Simulation summary

Hf2C [Fd-3m]; r2SCAN; ΔE_hull 8 meV atom⁻¹; E_coh per atom 7.55 eV per atom; DOS at E_F 0.32 per eV per atom; unenhanced Sommerfeld coefficient γ 2.28 mJ/(mol K²); theoretical density 12.41 g/cm^3; formation energy per atom including spin-orbit coupling -0.768 eV per atom
Mg2ZnAl3 [Cm]; r2SCAN; ΔE_hull 46 meV atom⁻¹; E_coh per atom 2.62 eV per atom; DOS at E_F 0.22 per eV per atom; unenhanced Sommerfeld coefficient γ 3.12 mJ/(mol K²); theoretical density 2.87 g/cm^3
MgNiAgIn [F-43m]; r2SCAN; ΔE_hull 97 meV atom⁻¹; E_coh per atom 3.03 eV per atom; DOS at E_F 0.37 per eV per atom; unenhanced Sommerfeld coefficient γ 3.52 mJ/(mol K²); theoretical density 7.69 g/cm^3
Sc2MnCo5B2 [P4/mbm]; r2SCAN; ΔE_hull 11 meV atom⁻¹; E_coh per atom 5.14 eV per atom; DOS at E_F 0.33 per eV per atom; unenhanced Sommerfeld coefficient γ 7.7 mJ/(mol K²); theoretical density 6.82 g/cm^3
CaNi5Ga2 [Immm]; r2SCAN; ΔE_hull 122 meV atom⁻¹; E_coh per atom 4.11 eV per atom; DOS at E_F 0.41 per eV per atom; unenhanced Sommerfeld coefficient γ 7.84 mJ/(mol K²); theoretical density 7.02 g/cm^3
ZrAuGa [P63/mmc]; r2SCAN; ΔE_hull 50 meV atom⁻¹; E_coh per atom 4.61 eV per atom; DOS at E_F 0.60 per eV per atom; unenhanced Sommerfeld coefficient γ 4.23 mJ/(mol K²); theoretical density 10.86 g/cm^3; formation energy per atom including spin-orbit coupling -0.660 eV per atom
HfTi2Ru [P4/mmm]; r2SCAN; ΔE_hull 73 meV atom⁻¹; E_coh per atom 5.87 eV per atom; DOS at E_F 0.94 per eV per atom; unenhanced Sommerfeld coefficient γ 8.84 mJ/(mol K²); theoretical density 9.21 g/cm^3; formation energy per atom including spin-orbit coupling -0.370 eV per atom
LaRu2P [Cmcm]; r2SCAN; ΔE_hull 85 meV atom⁻¹; E_coh per atom 5.80 eV per atom; DOS at E_F 0.45 per eV per atom; unenhanced Sommerfeld coefficient γ 4.24 mJ/(mol K²); theoretical density 8.47 g/cm^3
LaPd5Sn2 [Immm]; r2SCAN; ΔE_hull 79 meV atom⁻¹; E_coh per atom 4.52 eV per atom; DOS at E_F 0.49 per eV per atom; unenhanced Sommerfeld coefficient γ 9.20 mJ/(mol K²); theoretical density 9.55 g/cm^3; formation energy per atom including spin-orbit coupling -0.644 eV per atom
Mg5NiPd4 [P4/mmm]; r2SCAN; ΔE_hull 16 meV atom⁻¹; E_coh per atom 3.55 eV per atom; DOS at E_F 0.30 per eV per atom; unenhanced Sommerfeld coefficient γ 7.1 mJ/(mol K²); theoretical density 6.58 g/cm^3
Ti5Al2Sb [I4/mcm]; r2SCAN; ΔE_hull 75 meV atom⁻¹; E_coh per atom 4.54 eV per atom; DOS at E_F 0.84 per eV per atom; unenhanced Sommerfeld coefficient γ 15.84 mJ/(mol K²); theoretical density 4.95 g/cm^3; formation energy per atom including spin-orbit coupling -0.394 eV per atom
ScCrP [P-62m]; r2SCAN; ΔE_hull 151 meV atom⁻¹; E_coh per atom 4.61 eV per atom; DOS at E_F 0.48 per eV per atom; unenhanced Sommerfeld coefficient γ 3.39 mJ/(mol K²); theoretical density 4.70 g/cm^3
Cs3Sr2CeO6 [C2/m]; r2SCAN; ΔE_hull 65 meV atom⁻¹; E_coh per atom 4.60 eV per atom; DOS at E_F 0.76 per eV per atom; unenhanced Sommerfeld coefficient γ 21.5 mJ/(mol K²); theoretical density 5.47 g/cm^3
La4MgZn2Al [R-3m]; r2SCAN; ΔE_hull 44 meV atom⁻¹; E_coh per atom 3.27 eV per atom; DOS at E_F 1.08 per eV per atom; unenhanced Sommerfeld coefficient γ 20.32 mJ/(mol K²); theoretical density 5.46 g/cm^3
Nb2Mn12P7 [P-6]; r2SCAN; ΔE_hull 40 meV atom⁻¹; E_coh per atom 4.19 eV per atom; DOS at E_F 0.45 per eV per atom; unenhanced Sommerfeld coefficient γ 22.3 mJ/(mol K²); theoretical density 6.68 g/cm^3
Hf3Zr3MnBi2 [P-62m]; r2SCAN; ΔE_hull 0.0 meV atom⁻¹; E_coh per atom 5.20 eV per atom; DOS at E_F 0.46 per eV per atom; unenhanced Sommerfeld coefficient γ 9.72 mJ/(mol K²); theoretical density 10.64 g/cm^3; formation energy per atom including spin-orbit coupling -0.298 eV per atom